First-principles data

crystal & space group & case & theory & remark & result \\
\hline
rhombohedral NdH2Cl & R-3m & - & the study of doping limits (r2SCAN+rVV10, against HSE06's band edges) & - & upper limit of the Fermi level under n-type doping, measured down from the CBM 0.14 eV; p-type doping limit above the VBM 0.63 eV; min(n-type doping limit below CBM, p-type doping limit above VBM) 0.14 eV \\
rutile ZnF2 & P42/mnm & (101) surface, ending in F over Zn & DFT-r2SCAN & - & outward relaxation of surface F atoms relative to the slab center -0.06 Å \\
As16O41 & C2 & start: HSE06 & derived from G0W0 from HSE06 & - & band gap increase from HSE06 to G0W0 1.48 eV \\
orthorhombic CuInZrSe3 & Cmcm & - & DFT-r2SCAN & - & electron band mass 0.64 m0 \\
orthorhombic V5MoRh2 & Amm2 & - & DFT-r2SCAN & - & V–V nearest-neighbor distance 2.55 Å; shortest V–Mo distance 2.56 Å; shortest V–Rh distance 2.58 Å \\
monoclinic Ca2Pd2Sn(11-1) surface & C2/c & - & DFT-r2SCAN & - & E_vac − E_F 3.32 eV \\
rhombohedral BaSb2B2O7 & R32 & antisite Sb on the Ba sublattice, in the growth that favours it most & r2SCAN with HSE06 band edges & further charges may be stable & ΔE_f(q = 0) with the Fermi energy at the VBM 2.59 eV \\
hexagonal LuZrFe8B2 & P6/mmm & - & DFT-r2SCAN & - & E_f -0.19 eV atom⁻¹ \\
tetragonal RbLuSe4 & P4/nbm & - & r2SCAN with spin–orbit coupling & - & spin splitting ΔE_VB 0.00 meV; coefficient α of the SOC-induced valence-band spin splitting 0.00 eV Å; energy separation of the spin-split conduction bands 0.00 meV; conduction-band spin-splitting coefficient α 0.00 eV Å \\
Ra2Yb(BO3)2 & C2/m & - & DFT-r2SCAN & - & σ_abs/V for a small spherical nanoparticle in water at λ = 400–700 nm 5.3 μm²/μm³; σ_abs/V for a small spherical nanoparticle in water at λ = 700–1350 nm 3.1 μm²/μm³ \\
triclinic Sr4Zr4O11 & P1 & - & DFT-r2SCAN & signs depend on the cell's orientation & d21 0.0 pC/N; d22 2.6 pC/N; d23 -0.1 pC/N; d24 -2.9 pC/N; d25 -1.1 pC/N; d26 2.5 pC/N \\
hexagonal Co (10-11) deposited on orthorhombic MgB7 (011) & - & - & r2SCAN+rVV10 & - & shortest nearest-neighbor distance across the interface 1.99 Å; interfacial dipole energy -0.14 eV \\
orthorhombic Lu3Ir2Ge3 & Cmcm & - & DFT-r2SCAN & - & Ge 4s orbital occupancy per atom 1.3; band center ε_4s − E_F of occupied Ge states -9.28 eV; Ge 4p orbital occupancy per atom 3.0; band center ε_4p − E_F of occupied Ge states -3.47 eV \\
hexagonal Ru5Ni & P-6m2 & +3.6% uniaxial strain along [1-100] & PET-OMat-S (machine-learned potential) & without LO-TO splitting & ω_max(Γ) 261 1/cm \\
monoclinic GeO2(001) surface & C2/m & 19.6 Å film & r2SCAN+rVV10 & doubtful: the cell isn't fully relaxed & E_vac − E_VBM 8.67 eV \\
monoclinic Sr3AsP & P21/c & - & r2SCAN+rVV10 & - & second-order elastic constant C44 22.0 GPa; second-order elastic constant C55 16.5 GPa; second-order elastic constant C66 20.8 GPa; second-order elastic constant C15 0.9 GPa; second-order elastic constant C25 -1.8 GPa; second-order elastic constant C35 -3.5 GPa \\